Calculations on cubic NdHg(100) deposited on tetragonal CdSiAs2(101) with r2SCAN+rVV10 yield a shortest interatomic distance across the interface of 2.64 angstrom and an interfacial dipole of -0.853 eV. Calculations on I4/mmm In(101) on Cmc21 Si2N2O(010) with r2SCAN+rVV10 yield a shortest interatomic distance across the interface of 2.18 angstrom and an interfacial dipole of -1.45 eV. With r2SCAN+rVV10, we obtain for I-4 Ni3P(101) on P4bm Ba2TiSi2O8(100) a shortest interatomic distance across the interface of 1.88 angstrom and an interfacial dipole of 1.42 eV. With r2SCAN+rVV10, we obtain for cubic HoMg(100) deposited on orthorhombic Sb2S3(100) a shortest interatomic distance across the interface of 2.41 angstrom and an interfacial dipole of -1.76 eV. Calculations on orthorhombic CuSe2(101) deposited on orthorhombic GeSe(100) with r2SCAN+rVV10 yield a shortest interatomic distance across the interface of 3.10 angstrom and an interfacial dipole of 0.42 eV. With r2SCAN+rVV10, we obtain for hexagonal SrAgP(10-10) deposited on tetragonal PbTiO3(210) a shortest interatomic distance across the interface of 2.42 angstrom and an interfacial dipole of 0.11 eV. With r2SCAN+rVV10, we obtain for cubic NaH(100) deposited on trigonal SiO2(10-11), lattice match 2 a shortest interatomic distance across the interface of 1.49 angstrom. Calculations on cubic DyH2(111) deposited on tetragonal MgF2(100) with r2SCAN+rVV10 yield a shortest interatomic distance across the interface of 1.91 angstrom and an interfacial dipole of -0.50 eV. Calculations on tetragonal FePt(001) deposited on tetragonal NbAs(001) with r2SCAN+rVV10 yield a shortest interatomic distance across the interface of 2.53 angstrom. With r2SCAN+rVV10, we obtain for tetragonal TiAlN2(001) [rock salt (100)] deposited on hexagonal MoSe2(0001) a shortest interatomic distance across the interface of 2.73 angstrom and an interfacial dipole of -2.78 eV. With r2SCAN+rVV10, we obtain for cubic HfRu(110) deposited on cubic CdTe(110) a shortest interatomic distance across the interface of 2.70 angstrom and an interfacial dipole of 0.56 eV. Calculations on trigonal Sb2Te(0001) deposited on rhombohedral Bi2Te3(0001) with r2SCAN+rVV10 yield a shortest interatomic distance across the interface of 3.57 angstrom. With r2SCAN+rVV10, we obtain for cubic InP(100) deposited on tetragonal Cu2ZnSnSe4(100) a shortest interatomic distance across the interface of 2.21 angstrom. Calculations on hexagonal YSi2(10-10) deposited on hexagonal Na3As(10-11) with r2SCAN+rVV10 yield a shortest interatomic distance across the interface of 2.36 angstrom and an interfacial dipole of 2.53 eV. With r2SCAN+rVV10, we obtain for cubic Cu(100) deposited on cubic RbGeI3(100) a shortest interatomic distance across the interface of 2.36 angstrom and an interfacial dipole of -0.33 eV. Calculations on tetragonal MnIr(112) deposited on rhombohedral MnTiO3(10-14) with r2SCAN+rVV10 yield a shortest interatomic distance across the interface of 1.84 angstrom and an interfacial dipole of -0.0636 eV. Calculations on cubic C(100) deposited on tetragonal WO3(001) with r2SCAN+rVV10 yield a shortest interatomic distance across the interface of 1.27 angstrom. With r2SCAN+rVV10, we obtain for cubic YB12(110) deposited on monoclinic HfSe3(001) a shortest interatomic distance across the interface of 2.10 angstrom and an interfacial dipole of -1.44 eV. With r2SCAN+rVV10, we obtain for I4/mcm W2B(101) on F-43m CdTe(110) a shortest interatomic distance across the interface of 2.35 angstrom and an interfacial dipole of 0.34 eV. Calculations on I4/mmm WSi2(001) on I-42d SiO2(110) with r2SCAN+rVV10 yield a shortest interatomic distance across the interface of 1.65 angstrom. With r2SCAN+rVV10, we obtain for orthorhombic HfSi2(001) deposited on orthorhombic ScAlO3(001) a shortest interatomic distance across the interface of 1.75 angstrom and an interfacial dipole of 1.04 eV. With r2SCAN+rVV10, we obtain for cubic Co2FeAl(111) deposited on trigonal La2O3(0001) a shortest interatomic distance across the interface of 1.85 angstrom and an interfacial dipole of 1.93 eV. Calculations on hexagonal TaS2(0001) deposited on tetragonal Ba2TiSi2O8(100) with r2SCAN+rVV10 yield a shortest interatomic distance across the interface of 1.68 angstrom and an interfacial dipole of 2.21 eV. Calculations on cubic PdSb2(100) deposited on orthorhombic FeSe2(010) with r2SCAN+rVV10 yield a shortest interatomic distance across the interface of 2.53 angstrom and an interfacial dipole of -0.38 eV. Calculations on tetragonal CoPt(001) deposited on cubic MgSe(100) with r2SCAN+rVV10 yield a shortest interatomic distance across the interface of 2.71 angstrom and an interfacial dipole of 1.60 eV. With r2SCAN+rVV10, we obtain for hexagonal TiB2(10-12) deposited on cubic NiO(100) a shortest interatomic distance across the interface of 1.92 angstrom and an interfacial dipole of -0.40 eV. Calculations on cubic Ir2P(110) deposited on rhombohedral NaInSe2(10-14) with r2SCAN+rVV10 yield a shortest interatomic distance across the interface of 2.50 angstrom and an interfacial dipole of 1.26 eV. Calculations on cubic BaNbO3(111) deposited on monoclinic Ta2O5(100) with r2SCAN+rVV10 yield a shortest interatomic distance across the interface of 2.01 angstrom and an interfacial dipole of -0.243 eV. Calculations on hexagonal Nb3Se4(10-10) deposited on cubic GaAs(110) with r2SCAN+rVV10 yield a shortest interatomic distance across the interface of 2.59 angstrom and an interfacial dipole of -1.30 eV. With r2SCAN+rVV10, we obtain for hexagonal Pd2Si(11-21) deposited on tetragonal SnO2(101) a shortest interatomic distance across the interface of 1.69 angstrom and an interfacial dipole of -0.80 eV. Calculations on orthorhombic ZrSi2(010) deposited on orthorhombic PbZrO3(001) with r2SCAN+rVV10 yield a shortest interatomic distance across the interface of 2.20 angstrom and an interfacial dipole of 1.36 eV. Calculations on Pnma PtSi(101) on I-42d AgGaS2(110) with r2SCAN+rVV10 yield a shortest interatomic distance across the interface of 2.21 angstrom and an interfacial dipole of 0.06 eV.